According to SG4, InScYMg (F-43m) has a unit cell volume of 380.3 Å³, a number of formula units Z of 4 and a volume per atom of 23.77 Å³.